Simulation summary

With PET-OMat-S (machine-learned potential), we obtain for TaTiSi4 (F222, No. 22) (1:1 superlattice) a Hill-averaged shear modulus G_H of 116.2 GPa, an aggregate Young's modulus Y (VRH) of 280.8 GPa, a Hill-averaged Poisson ratio of 0.208, a longitudinal wave speed c_L in a polycrystal of 6.945 km s⁻¹, a shear sound speed (polycrystalline) of 4.218 km s⁻¹ and a Debye temperature derived from elastic moduli of 569.6 K. Calculations on HfPd2Pt (Cmcm, No. 63) with DFT-r2SCAN yield a real permittivity ε′ at 633 nm of 16 and an imaginary part of the dielectric function at 633 nm of 24. Calculations on Ru2ZnP (Cmcm) with DFT-r2SCAN yield a formation energy from the elements of -0.44 eV/atom. With DFT-r2SCAN, we obtain for La3P2Te (Immm, No. 71) an average DOS within approximately ±0.4 eV of the Fermi level of 0.346 states/eV per atom. With HSE06 + spin-orbit coupling, we obtain for holes in Ag2AlF5 (Immm, No. 71) (remark: The holes are so heavy that they may hop rather than move in bands, which the calculation assumes) a Seebeck coefficient S at T = 300 K and doping concentration 1e+18 cm⁻³ of 736 uV/K, a Seebeck coefficient S at T = 300 K and doping concentration 1e+19 cm⁻³ of 538 uV/K, a Seebeck coefficient S at T = 300 K and doping concentration 1e+20 cm⁻³ of 342 uV/K and a Seebeck coefficient S at T = 300 K and doping concentration 1e+21 cm⁻³ of 164 uV/K. With DFT-r2SCAN, we obtain for Zr2TaMo (P4mm, No. 99) a partial DOS of Zr 4d states at E_F per eV and Zr atom of 1.13, a partial DOS of Ta 5d states at E_F per eV and Ta atom of 0.74 and a partial DOS of Mo 4d states at E_F per eV and Mo atom of 1.17. Calculations on La3Pt3Bi4 (I-43d, No. 220) with r2SCAN+rVV10 yield a real permittivity ε′ at 633 nm of 14 and an imaginary part of the dielectric function at 633 nm of 22. With r2SCAN+U+rVV10 shifted to the HSE06 gap, we obtain for InTi2Cl8 (C2/m, No. 12) a high-frequency relative permittivity of 18.0, a real part of the complex refractive index at 589 nm of 1.94, a static electronic birefringence of 4.908, a birefringence Δn at 589 nm of 0.368, a lowest photon energy with direct absorption coefficient α_dir ≥ 1 μm⁻¹ of 0.30 eV and a calculated optical absorption onset relative to E_g of 0.00 eV. Calculations on InGa2P3 (I-4m2) with GAM yield a lowest zone-centre optic mode frequency (negative when imaginary) of 89.28 cm⁻¹. Calculations on Ca6PdIn5 (Immm, No. 71) with DFT-r2SCAN yield a palladium 4d occupation number per atom of 9.6, a band center ε_4d − E_F of occupied Pd states of -2.49 eV, an indium 5s occupation number per atom of 1.6, a band center ε_5s − E_F of occupied In states of -5.26 eV, an indium 5p occupation number per atom of 2.8 and a band center ε_5p − E_F of occupied In states of -1.55 eV. Calculations on holes in KB21H18 (C2) with r2SCAN + spin-orbit coupling (remark: The holes are so heavy that they may hop rather than move in bands, which the calculation assumes) yield a Seebeck coefficient S at T = 900 K and doping concentration 1e+18 cm⁻³ of 847 uV/K, a Seebeck coefficient S at T = 900 K and doping concentration 1e+19 cm⁻³ of 649 uV/K, a Seebeck coefficient S at T = 900 K and doping concentration 1e+20 cm⁻³ of 450 uV/K and a Seebeck coefficient S at T = 900 K and doping concentration 1e+21 cm⁻³ of 254 uV/K. With SevenNet-0 (machine-learned potential), we obtain for CdOsBr6 (R-3, No. 148) a Hill-averaged shear modulus G_H of 7.36 GPa, an aggregate Young's modulus Y (VRH) of 19.02 GPa, an elastic tensor component C11 of 21.97 GPa, an elastic tensor component C12 of 8.00 GPa, an elastic tensor component C13 of 11.95 GPa and an elastic tensor component C33 of 34.91 GPa.